Compound & Symmetry & Method & Result \\
\hline
Ag$_3$PSe$_4$ & I$\bar{4}$ & vdW-DF-cx & density 6.56 g/cm³; energy above competing phases 74 meV/atom \\
intermetallic ScCoAl$_2$ & Cmcm & r2SCAN & density 4.17 g/cm³; energy above competing phases 28 meV/atom; cohesive energy 4.49 eV/atom; states at Fermi level 0.68 per eV per atom \\